Within r2SCAN, the A15 Nb$_{3}$Ir(110) surface (top layer a half-occupied layer of Nb, then Nb and Ir) is found to have a work function of 3.96 eV.
The (10-12) surface of AgIrSbO6 (P-31c) (ending in 2 O over 2 O and IrSb) was studied in r2SCAN, where its work function equals 6.66 eV.
Within r2SCAN, the hexagonal MnFe$_{3}$(10-11) surface (No. 194) (top layer MnFe, then MnFe) is found to have a work function of 3.88 eV.
A (010)-oriented surface of orthorhombic InBi (indium monobismuthide) (No. 59) (11.3 Å slab) was studied in HISS+SOC, where its work function equals 4.03 eV.
The (10-2) surface of BaBi2 (P21/m) (ending in Bi over BaBi) was studied in r²SCAN+rVV10, where its work function equals 3.19 eV.
Within r2SCAN, a (012)-oriented surface of orthorhombic V$_{6}$O$_{13}$ (hexavanadium tridecaoxide) (No. 69) (top layer 0.5 O (out of VO), then V) is found to have a work function of 5.51 eV.
Within LDA, the (11-20) surface of Mo2C (R-3m) (8.9 Å film) is found to have a work function of 4.04 eV. Experiment gives Mo2C (phase not stated) a work function of 4.74 eV.
the monoclinic Sr$_{2}$MgReO$_{6}$(31-1) surface (No. 12) (top layer O, then O) was studied in r2SCAN, where its work function equals 3.76 eV.
the trigonal GeSiTe$_{3}$(10-13) surface (No. 162) was studied in r²SCAN+D4, where its work function equals 4.91 eV.
the rhombohedral Zr$_{5}$Ga$_{2}$C$_{3}$(0001) surface (No. 166) (top layer Ga, then Zr and C) was studied in r2SCAN, where its work function equals 4.49 eV.
the triclinic Hg$_{3}$Bi$_{4}$Sb$_{2}$(011) surface (No. 2) was studied in r²SCAN+rVV10, where its work function equals 4.22 eV.
Within r2SCAN, the cubic Co$_{3}$Ni(110) surface (No. 221) (top layer a half-occupied layer of Co, then CoNi) is found to have a work function of 4.49 eV.
the monoclinic SrP$_{3}$(111) surface (No. 12) was studied in r2SCAN, where its work function equals 4.58 eV.
Within r²SCAN+rVV10, the monoclinic La$_{3}$Y$_{2}$ScTe$_{6}$(100) surface (No. 12) (top layer LaYTe, then Te) is found to have a work function of 3.00 eV.
Within r²SCAN+rVV10, the hexagonal Rh$_{3}$InBi$_{2}$(10-12) surface (No. 191) is found to have a work function of 4.30 eV.
Within r2SCAN, the tetragonal Mn$_{2}$Be(101) surface (No. 140) is found to have a work function of 4.15 eV.
The (121) surface of KBrO4 (I41/a) was studied in r2SCAN, where its work function equals 5.47 eV.
Within r2SCAN, the tetragonal Ti$_{4}$Fe$_{2}$Pd$_{3}$Sn$_{4}$(103) surface (No. 137) is found to have a work function of 4.06 eV.
the orthorhombic YbPdGa(001) surface (No. 62) (top layer Ga, then Pd) was studied in r2SCAN, where its work function equals 4.01 eV.
The (112) surface of YNb2Al4 (I4/mmm) was studied in r2SCAN, where its work function equals 3.89 eV.
Within r2SCAN, the tetragonal HoSe$_{2}$(111) surface (No. 129) (top layer Ho, then Se) is found to have a work function of 4.73 eV.
Within r2SCAN, the (02-21) surface of Sr3CaIrO6 (R-3c) (ending in O (out of SrCaO2) over O, Sr, Ir, Sr and O) is found to have a work function of 3.35 eV.
The (100) surface of Y3Rh2Si3 (Cmcm) (ending in Y3Rh2Si3 over Y3Rh2Si3) was studied in r2SCAN, where its work function equals 3.94 eV.
the trigonal CaMgPt$_{2}$Si$_{2}$(10-11) surface (No. 164) (top layer Mg, then Pt) was studied in r2SCAN, where its work function equals 3.56 eV.
Within r2SCAN, the cubic NiIrCuGa(111) surface (No. 216) (top layer a half-occupied layer of Ni, then Ga) is found to have a work function of 4.67 eV.
Within HSE06, the trigonal TaWMo$_{2}$P$_{4}$(11-20) surface (No. 156) (4.8 Å slab) is found to have a work function of 4.68 eV.
the cubic Zr$_{6}$Pd$_{7}$Al$_{16}$(111) surface (No. 225) (top layer 3 Zr, then 3 Al) was studied in r2SCAN, where its work function equals 4.10 eV.
Within HSE06, a (110) film of Hf$_{5}$RuRh$_{4}$ (thickness ≈ 9 Å, Ni substituted for the outermost Rh) is found to have a work function of 3.81 eV.
Within r2SCAN, the B2 ScPd(221) surface is found to have a work function of 3.44 eV.
the tetragonal PuSbTe(101) surface (No. 129) (top layer Te, then Sb) was studied in r²SCAN+rVV10, where its work function equals 4.90 eV.
the hexagonal Hf$_{3}$Cu$_{4}$Si$_{2}$(10-10) surface (No. 189) (10.8 Å slab) was studied in r2SCAN, where its work function equals 3.48 eV.
the hexagonal BaGa$_{5}$(11-20) surface (No. 191) (9.1 Å slab) was studied in PBEsol, where its work function equals 3.31 eV.